DFT results

NiY2O4 (space group I4/mmm)
functional: r2SCAN
remark: other calculations of this phase find no net moment
total spin moment: 1.96 μB per formula unit

YFe2Ge2 (space group I4/mmm)
functional: r2SCAN
total spin moment: 4.57 μB per formula unit

Be2PdS3 (space group Imm2)
functional: r2SCAN
total spin moment: 0.00 μB per formula unit

MnFe2O5 (space group Cc)
functional: r2SCAN+U
total spin moment: 0.00 μB per formula unit

Co7H (space group R-3m)
functional: r2SCAN
total spin moment: 11.16 μB per formula unit

ZnAlON (space group Pmn21)
functional: r2SCAN+rVV10
total spin moment: 0.00 μB per formula unit

V6CrFe (space group C2/m)
functional: r2SCAN
total spin moment: 0.00 μB per formula unit

Cs2KSc9Hf6N18 (space group P-31m)
functional: r2SCAN
total spin moment: 0.00 μB per formula unit

Pb4CrBi3O13 (space group R3m)
functional: r2SCAN
remark: another spin order may be lower
total spin moment: 2.98 μB per formula unit

BaLaMgRuO6 (space group F-43m)
functional: r2SCAN
total spin moment: 0.00 μB per formula unit

YTiBr2Cl4 (space group P1)
functional: r2SCAN+D3(BJ)
remark: another spin order may be lower
total spin moment: 1.00 μB per formula unit

LuY2Pt (space group Pnma)
functional: r2SCAN
remark: the magnetic order is undecided
total spin moment: 1.11 μB per formula unit

Ti3Ge (space group Cmcm)
functional: r2SCAN
remark: the magnetic order is undecided
total spin moment: 0.00 μB per formula unit

Sr3Fe2O5I2 (space group I4/mmm)
functional: r2SCAN+U
total spin moment: 0.00 μB per formula unit

Ag3AuGa20S32 (space group I-42m)
functional: HSE06
total spin moment: 0.00 μB per formula unit

K2Sn2O3 (space group Pmna)
functional: r2SCAN+rVV10
total spin moment: 0.00 μB per formula unit

ZrVAl6 (space group P4/mmm)
functional: PBEsol
total spin moment: 1.58 μB per formula unit

4H-zinc monosulfide
functional: r2SCAN+rVV10
total spin moment: 0.00 μB per formula unit

(NO)(ClF2) (space group Cm)
functional: r2SCAN+rVV10
total spin moment: 0.00 μB per formula unit

Na8Fe2Bi7As2 (space group I4/mmm)
functional: r2SCAN
total spin moment: 0.00 μB per formula unit

Ba3Nb2O7 (space group I4/mmm)
functional: r2SCAN
total spin moment: 0.00 μB per formula unit

Fe2TiAl (space group Fm-3m)
functional: r2SCAN
total spin moment: 1.15 μB per formula unit

GdSn3N5 (space group Cmcm)
functional: PBE
total spin moment: 0.00 μB per formula unit

TiNb3 (space group P4/mmm)
functional: r2SCAN
total spin moment: 0.00 μB per formula unit